Computed values

Calculations on Ca3Zn2Si4 (space group C2/m) with r2SCAN yield an elastic constant (C11) of 108 GPa, an elastic constant (C12) of 35.5 GPa, an elastic constant (C13) of 37.2 GPa, an elastic constant (C22) of 150 GPa, an elastic constant (C23) of 41.6 GPa and an elastic constant (C33) of 130 GPa.
Calculations on Al5O3N3 (space group Pmm2) with r2SCAN yield an elastic constant (C44) of 54.2 GPa, an elastic constant (C55) of 137 GPa and an elastic constant (C66) of 27.3 GPa.